Computed values

[DFT (PBEsol)] Lu4S4TeSe [C2/m]: shear modulus (Hill average) = 29.77 GPa, Young's modulus (Hill average) = 75.28 GPa, Poisson's ratio (Hill average) = 0.264, longitudinal speed of sound in a polycrystal = 3.751 km/s, transverse speed of sound in a polycrystal = 2.123 km/s
[r2SCAN + spin-orbit coupling] MgSmTl [P-62m] (remark: The undoped crystal's own electrons and holes change the coefficient by 10 μV/K or more up to 10²⁰ per cm³ at 300 K, up to 10²⁰ at 600 K and up to 10²¹ at 900 K, and the second set's often at heavier doping and lower temperature too. Those values, of which some even have their sign reversed, hang on the overlap, and on giving electrons and holes the same relaxation time. r2SCAN can close a real gap. In the DFT code and without spin-orbit coupling, HSE06 gives these bands no gap): undoped carriers of each sign (300 K) = 1.2e+20 per cm³, undoped carriers of each sign (600 K) = 1.9e+20 per cm³, undoped carriers of each sign (900 K) = 3.2e+20 per cm³
[r2SCAN meta-GGA] Li2PPd3 [R-3m]: states at the Fermi level per eV per atom of its element (Pd 4d) = 0.29, states at the Fermi level per eV per atom of its element (P 3p) = 0.46
[r2SCAN meta-GGA] AlGePt [F-43m] (remark: metallic, and in good metals electrons carry most of the heat): bulk over shear modulus = 4.48, longitudinal sound speed = 4.38 km/s, transverse sound speed = 1.82 km/s, mean sound speed = 2.06 km/s, Debye temperature = 236 K, minimum lattice thermal conductivity = 0.67 W/(m K)